Simulation summary

zirconium titanium lead oxide (ZrTiPbO2) in Cmcm
functional: PBEsol+SOC
remark: another spin order may be lower
magnetic moment per formula unit: 0.93 μB

tin fluoride (SnF4) in I4/mmm
functional: optB86b-vdW
magnetic moment: 0.00 μB/formula unit